Simulation summary

When MnFe3Si4 (space group R3) (-0.8% biaxial strain in the (0001) plane) is calculated with MACE-MPA-0 (machine-learned potential), the strain-induced change in total energy is 1.633 meV/atom and the average in-plane normal stress (+ tensile, − compressive) is -3.012 GPa.